With r2SCAN+rVV10, we obtain for BiS₂Sc (space group P1) an electron DOS effective mass of 1.3 m0, a conduction band effective density of states N_c at room temperature of 3.7e+19 per cm³, an energy separation between the two lowest conduction bands of 0.35 eV, a m_h of 0.25 m0, a hole density-of-states effective mass of 0.70 m0 and an effective density of states at the valence band edge at room temperature of 1.5e+19 per cm³.
With HSE06+SOC, we obtain for electrons in LiMnO4·3H2O (space group P63mc) (remark: The electrons are so heavy that they may hop rather than move in bands, which the calculation assumes) a maximum PF/τ at room temperature of 11 ×10¹⁰ W/(m K² s), a maximum PF/τ at 600 K of 11 ×10¹⁰ W/(m K² s) and a maximum PF/τ at 900 K of 8.8 ×10¹⁰ W/(m K² s).
With r²SCAN, we obtain for the 99Ru Mössbauer spectrum of AuRu₂Sc₈ (space group Imm2) a Ru isomer shift relative to Ru metal of 0.18 mm/s, a Ru Mössbauer quadrupole coupling constant e²qQ of 0.76 mm/s, a principal component of the electric field gradient at the ruthenium site of 9.86 ×10²¹ V/m² and an EFG asymmetry (Ru) of 0.17.
With r2SCAN+U, we obtain for NiO₂Rh (space group Pmmm) an ε″ (interband, 0.5 eV) of 12, an ε″ (interband, 0.75 eV) of 11, an ε″ (interband, 1 eV) of 7.9, an ε″ (interband, 1.25 eV) of 4.6, an ε″ (interband, 1.5 eV) of 3.9 and an ε″ (interband, 2 eV) of 6.1.
With r2SCAN with HSE06 band edges, we obtain for Ni on Cu's site in Dy3CuGeSe7 (space group P63) a ZPL (e⁻ capture at q = +1) of 1.07 eV, a Franck-Condon shift d_FC for capture of an electron by a center of charge +1 of 0.53 eV, an avg. phonon energy (e⁻ capture at q = +1) of 11 meV, a Huang–Rhys factor S (lower bound, electron capture, q = +1) of 47.1, a classical barrier for electron capture by multiphonon emission at a center of charge +1 of 0.14 eV and a PL band maximum ħω_max for radiative capture of a CBM electron in charge state +1 of 0.54 eV.
Calculations on a He interstitial defect in magnesium molybdate (MgMoO₄) (space group Cmcm) with r²SCAN yield a binding energy of a single interstitial He atom of -0.63 eV, a volume occupied by a single inserted He atom of 9.6 Å³ and a ΔM_tot of the cell on adding one He atom of 0.00 Bohr magnetons.
With r2SCAN+rVV10, we obtain for NbPd₃(101) (I4/mmm) on a tantalum oxynitride (100) (P2₁/c) substrate a shortest interatomic distance across the interface of 2.00 angstrom and an interface dipole potential of -0.457 eV.
With r²SCAN, we obtain for MoNi12Ga3 (space group P4/mmm) a N_4d(E_F) of Mo in states/(eV·Mo atom) of 0.76, a N_3d(E_F) of Ni in states/(eV·Ni atom) of 0.46, a N_4s(E_F) of Ga in states/(eV·Ga atom) of 0.029 and a N_4p(E_F) of Ga in states/(eV·Ga atom) of 0.10.
With r²SCAN, we obtain for Ca₄Pd₃ (space group C2/m) a N_3d(E_F) of Ca in states/(eV·Ca atom) of 0.39 and a N_4d(E_F) of Pd in states/(eV·Pd atom) of 0.11.
With r2SCAN+rVV10 with HSE06 band edges, we obtain for the bismuth metasilicate (100) (Cmc2₁)/InGa₃N₄(010) (Cm) [wurtzite (11-20)] interface a valence band discontinuity ΔE_v (positive if higher in Bi₂SiO₅) of -0.88 eV.
With r²SCAN, we obtain for a neutral N vacancy in barium pernitride (BaN₂) (space group C2/c) (N-rich chemical potentials) a formation energy before geometry optimization of 2.26 eV and a total magnetic moment change ΔM of 2.4 Bohr magnetons.
With r²SCAN, we obtain for Ru6Ga5Ge (space group P-3m1) a modulus of elasticity in shear of 99 GPa and a Young's modulus of 259 GPa.
With r2SCAN with HSE06 band edges, we obtain for S vacancy in Ag2TeS3 (space group Cc) (site 4a at 0.26 0.46 0.68, in the growth that favours it most) (remark: further charges may be stable) a formation energy (E_F = E_g/2) of 0.72 eV.
With r²SCAN, we obtain for Nb₃Sb₂Te₅ (space group I4̄3m) (at a temperature of 600 K) an upper cut-off frequency enclosing 50% of the integrated spectral thermal conductivity κ(ω) of 49 cm^-1 and an upper cut-off frequency enclosing 90% of the integrated spectral thermal conductivity κ(ω) of 100 cm^-1.
Calculations on AgCuFeF6 (space group C2/c) (at 300 K) with r2SCAN+U yield an upper cut-off frequency enclosing 50% of the integrated spectral thermal conductivity κ(ω) of 43 cm^-1 and an upper cut-off frequency enclosing 90% of the integrated spectral thermal conductivity κ(ω) of 185 cm^-1.
Calculations on Al₈LaNi₄ (space group I4/mmm) with r²SCAN yield a bulk modulus B_0 of 128 GPa.
With r2SCAN+rVV10, we obtain for Al₂SSe₂ (space group Imm2) (at a temperature of 600 K) a median mean free path (MFP) of heat-conducting phonons of 34 nm, a median heat-carrier speed of 2.4 km s⁻¹ and a thermal-conductivity-weighted median phonon lifetime of 12 ps.
Calculations on CsK2AgO2 (space group I4/mmm) with r2SCAN+rVV10 yield an occupation n_5p per Cs atom of 5.9, a mean energy of the filled cesium 5p states measured from the valence band edge of -9.37 eV, an occupation n_3p per K atom of 6.0, a mean energy of the filled potassium 3p states measured from the valence band edge of -13.18 eV, an occupation n_4d per Ag atom of 9.6 and a mean energy of the filled silver 4d states measured from the valence band edge of -3.82 eV.
Calculations on B₄Fe₅Y₂ (space group Fmmm) with r²SCAN yield a bulk modulus B_0 of 161 GPa.
With r2SCAN+rVV10, we obtain for GaPdRuZn(110) (space group F4̄3m) (slab thickness = 6.4 Å) a vacuum work function of 4.88 eV.
Calculations on LuPd(100) (Pm3̄m) on top of RuIn₃(001) (P4₂/mnm) with r2SCAN+rVV10 with HSE06 band edges (remark: this method failed a lab check: a barrier's change between two metals on one substrate) yield a Φ_Bn of 0.40 eV and a Φ_Bp of 0.16 eV.
With r²SCAN, we obtain for Ca₆K₂O₁₅Si₄ (space group P2/c) an electron effective mass at 23° from the a axis of 0.47 m0, an electron effective mass along the b axis of 0.48 m0 and an effective electron mass m*_e (∥ [101]) of 0.52 m0.
With r²SCAN, we obtain for CuLiPuSe₃ (space group Cmcm) a largest on-site spin moment (sphere-integrated) of 4.33 Bohr magnetons and a ΔE (lowest non-altermagnetic order minus lowest altermagnetic order) of -30 meV per magnetic atom.
Calculations on AgInSbSe₄ (space group Imma) (at a temperature of 300 K) with r2SCAN+rVV10 (remark: metallic, and in good metals electrons carry most of the heat; the lattice part leaves out scattering by electrons, so may be too high) yield a κ_ph of 0.94 W/m·K, an isotopically pure lattice thermal conductivity of 0.94 W/m·K, a lattice contribution to the thermal conductivity with 100 nm grains of 0.73 W/m·K, a lattice thermal diffusivity of 0.62 mm²/s, a volumetric specific heat at constant volume of 1.53 MJ/(m³ K) and a heat-capacity-weighted mean anharmonic linewidth relative to frequency (%) of 5.6.